Computed values

Calculations on Ca3La2Pd2 (C2/m) with r2SCAN yield a first-neighbor distance r(La–Pd) of 2.87 angstrom and a first-neighbor distance r(Ca–Pd) of 3.03 angstrom.

With r²SCAN+rVV10, we obtain for Na2BaSrBr6 (R3) a first-neighbor distance r(Na–Br) of 2.87 angstrom, a first-neighbor distance r(Sr–Br) of 3.04 angstrom and a first-neighbor distance r(Ba–Br) of 3.17 angstrom.

Calculations on YInGa2Br6 (R3) with r²SCAN+rVV10 yield a first-neighbor distance r(Y–Br) of 2.78 angstrom, a first-neighbor distance r(Ga–Br) of 3.04 angstrom and a first-neighbor distance r(In–Br) of 3.20 angstrom.

Calculations on C8H8Ag2N6O7S (Cc) with r²SCAN+rVV10 yield a first-neighbor distance r(O–H) of 0.97 angstrom, a first-neighbor distance r(C–H) of 1.08 angstrom, a first-neighbor distance r(O–N) of 1.24 angstrom, a first-neighbor distance r(C–N) of 1.33 angstrom, a first-neighbor distance r(C–S) of 1.76 angstrom and a first-neighbor distance r(Ag–N) of 2.18 angstrom.

With r2SCAN, we obtain for orthorhombic bismuth zinc oxyborate (Bi2ZnB2O7) (Pba2) a first-neighbor distance r(B–O) of 1.35 angstrom, a first-neighbor distance r(Zn–O) of 1.93 angstrom and a first-neighbor distance r(Bi–O) of 2.15 angstrom.

With r2SCAN, we obtain for cubic Nb2Mn21C6 (Fm-3m) a first-neighbor distance r(Mn–C) of 2.08 angstrom, a closest Mn–Mn contact distance of 2.44 angstrom and a first-neighbor distance r(Nb–Mn) of 2.54 angstrom.

With r²SCAN+rVV10, we obtain for C16H14F3N3O3 (P-1) a first-neighbor distance r(H–O) of 0.99 angstrom, a first-neighbor distance r(C–H) of 1.08 angstrom, a first-neighbor distance r(C–O) of 1.22 angstrom, a first-neighbor distance r(C–F) of 1.34 angstrom, a first-neighbor distance r(C–N) of 1.36 angstrom and a closest C–C contact distance of 1.38 angstrom.

Calculations on triclinic Ag8Au2Zn3 (P-1) with r2SCAN yield a first-neighbor distance r(Ag–Zn) of 2.73 angstrom and a first-neighbor distance r(Ag–Au) of 2.77 angstrom.

With r²SCAN+rVV10, we obtain for La3SnO (C2/m) a first-neighbor distance r(La–O) of 2.39 angstrom and a first-neighbor distance r(La–Sn) of 3.40 angstrom.

With r2SCAN, we obtain for tetragonal PrRh2Ge2 (I4/mmm) a first-neighbor distance r(Rh–Ge) of 2.46 angstrom and a first-neighbor distance r(Pr–Ge) of 3.23 angstrom.

Calculations on Mg5Bi (Cmmm) with r2SCAN yield a closest Mg–Mg contact distance of 3.13 angstrom and a first-neighbor distance r(Mg–Bi) of 3.17 angstrom.

Calculations on Tl3Tb2HoSe6 (C2/m) with r²SCAN+rVV10 yield a first-neighbor distance r(Ho–Se) of 2.85 angstrom, a first-neighbor distance r(Tb–Se) of 2.87 angstrom and a first-neighbor distance r(Tl–Se) of 3.28 angstrom.

Calculations on orthorhombic Sr2Ca3 (Ibam) with r2SCAN yield a closest Ca–Ca contact distance of 3.56 angstrom and a first-neighbor distance r(Sr–Ca) of 3.93 angstrom.

With r2SCAN, we obtain for orthorhombic HfZrAs2Se2 (Imm2) a closest As–As contact distance of 2.48 angstrom, a first-neighbor distance r(Hf–Se) of 2.71 angstrom and a first-neighbor distance r(Zr–Se) of 2.74 angstrom.

Calculations on monoclinic LiBa2TcN4 (P21/m) with r2SCAN yield a first-neighbor distance r(Tc–N) of 1.79 angstrom, a first-neighbor distance r(Li–N) of 1.94 angstrom and a first-neighbor distance r(Ba–N) of 2.78 angstrom.

Calculations on CaLaSn4 (Cmcm) with r2SCAN yield a closest Sn–Sn contact distance of 3.02 angstrom, a first-neighbor distance r(Ca–Sn) of 3.20 angstrom and a first-neighbor distance r(La–Sn) of 3.32 angstrom.

Calculations on LiFe5O8 (P4332) with r²SCAN+U yield a first-neighbor distance r(Fe–O) of 1.88 angstrom and a first-neighbor distance r(Li–O) of 2.11 angstrom.

With r2SCAN, we obtain for tetragonal Ba3Cu (P4/mmm) a first-neighbor distance r(Ba–Cu) of 3.42 angstrom and a closest Ba–Ba contact distance of 3.69 angstrom.

Calculations on monoclinic Sr3UPu2P6 (C2/m) with r²SCAN+rVV10 yield a first-neighbor distance r(U–P) of 2.77 angstrom, a first-neighbor distance r(Pu–P) of 2.84 angstrom and a first-neighbor distance r(Sr–P) of 3.08 angstrom.

Calculations on β-lithium vanadium oxyphosphate with r²SCAN+U yield a first-neighbor distance r(P–O) of 1.52 angstrom, a first-neighbor distance r(V–O) of 1.65 angstrom and a first-neighbor distance r(Li–O) of 2.04 angstrom.

Calculations on hexagonal Ca3Mg12Rh4 (P63/mmc) with r2SCAN yield a first-neighbor distance r(Mg–Rh) of 2.52 angstrom and a first-neighbor distance r(Ca–Mg) of 3.19 angstrom.

Calculations on tetragonal LaCoIn2Te (P4/mmm) with r²SCAN+rVV10 yield a first-neighbor distance r(Co–In) of 2.48 angstrom, a first-neighbor distance r(La–Co) of 2.55 angstrom and a first-neighbor distance r(La–Te) of 3.51 angstrom.

Calculations on Ba2IrPtIn4 (Amm2) with r2SCAN yield a first-neighbor distance r(Ir–In) of 2.79 angstrom, a first-neighbor distance r(Pt–In) of 2.82 angstrom, a first-neighbor distance r(Ba–Ir) of 3.14 angstrom and a first-neighbor distance r(Ba–Pt) of 3.19 angstrom.

Calculations on hexagonal ScHfSnC (P63mc) with r2SCAN yield a first-neighbor distance r(Hf–C) of 2.26 angstrom, a first-neighbor distance r(Sc–C) of 2.31 angstrom and a first-neighbor distance r(Hf–Sn) of 3.09 angstrom.

With r²SCAN+rVV10, we obtain for tetragonal Ba2TeS (P4/mmm) a first-neighbor distance r(Ba–S) of 3.37 angstrom and a first-neighbor distance r(Ba–Te) of 3.37 angstrom.

With r2SCAN, we obtain for rhombohedral KTi3S6 (R-3) a first-neighbor distance r(Ti–S) of 2.43 angstrom and a first-neighbor distance r(K–S) of 3.23 angstrom.

With r2SCAN, we obtain for tetragonal Sr2Pt3Al4Si (P-4m2) a first-neighbor distance r(Pt–Al) of 2.54 angstrom, a first-neighbor distance r(Al–Si) of 2.57 angstrom and a first-neighbor distance r(Sr–Al) of 3.29 angstrom.

Calculations on orthorhombic Ba6Ga2Sn (Immm) with r2SCAN yield a closest Ga–Ga contact distance of 2.49 angstrom, a first-neighbor distance r(Ba–Ga) of 3.42 angstrom and a first-neighbor distance r(Ba–Sn) of 3.66 angstrom.

With r2SCAN, we obtain for orthorhombic ZrSn3 (Cmcm) a closest Sn–Sn contact distance of 2.89 angstrom and a first-neighbor distance r(Zr–Sn) of 3.06 angstrom.

Calculations on cubic BaOsGa3 (Pm-3m) with r2SCAN yield a first-neighbor distance r(Os–Ga) of 2.42 angstrom and a first-neighbor distance r(Ba–Ga) of 3.43 angstrom.

With r2SCAN, we obtain for monoclinic Sr2AgZn6Al (C2/m) a closest Zn–Zn contact distance of 2.54 angstrom, a first-neighbor distance r(Zn–Al) of 2.57 angstrom, a first-neighbor distance r(Ag–Zn) of 2.63 angstrom and a first-neighbor distance r(Sr–Zn) of 3.27 angstrom.

Calculations on Cs3GaBr4 (Pmn21) with r²SCAN+rVV10 yield a first-neighbor distance r(Ga–Br) of 2.72 angstrom and a first-neighbor distance r(Cs–Br) of 3.55 angstrom.